Simulation summary

| Compound | Space group | Method | Result |
|---|---|---|---|
| TlPF6 | No. 148 | r2SCAN | hole effective mass mh* in the (001) plane 7.0 m0; mh* along c 1.7 m0 |
| Cs2Cd3Te4 | Ibam | r²SCAN+rVV10 | mh* along c 0.34 m0; hole effective mass along the b axis 2.0 m0; hole mass along the a-axis 2.2 m0 |